YFe2Al3 (Cmcm) by r2SCAN -> DOS at the Fermi level 0.37 per eV per atom
Mg2Pd4Al3 (C2/m) by r2SCAN -> DOS at the Fermi level 0.32 per eV per atom
Sr2Au3Al4Sb (P-4m2) by r2SCAN -> DOS at the Fermi level 0.40 per eV per atom
RbCoPu2S4 (Cmcm) by r2SCAN -> DOS at the Fermi level 0.26 per eV per atom
Pd7Ag4Au (P-1) by r2SCAN -> DOS at the Fermi level 0.65 per eV per atom
ErNi3Al9 (R32) by r2SCAN -> DOS at the Fermi level 0.17 per eV per atom
SrAg2ZnSn (Imm2) by r2SCAN -> DOS at the Fermi level 0.30 per eV per atom
ScZnIn (P6_3/mmc) by r2SCAN -> DOS at the Fermi level 0.55 per eV per atom
Ca8Pd2Au3 (Cmmm) by r2SCAN -> DOS at the Fermi level 0.54 per eV per atom
Ca8NiIn2 (C2/m) by r2SCAN -> DOS at the Fermi level 0.65 per eV per atom
Y2MoCoSi2C (Cm) by r2SCAN -> DOS at the Fermi level 0.62 per eV per atom
LiYbCu2P2 (P-3m1) by r2SCAN -> DOS at the Fermi level 0.69 per eV per atom